Simulation summary

Formula	Symmetry	Method	Total spin moment per formula unit [μB]
Y2NiZn	Amm2, orthorhombic	DFT (r2SCAN)	0.00
Mg2Pt5Zn3	Pmmm, orthorhombic	DFT-PBEsol	0.00
InVF3	Pm-3m, cubic	r²SCAN+U	0.00
Hf2ZrGe3Sb2Te	Pnma, orthorhombic	r²SCAN+rVV10	0.00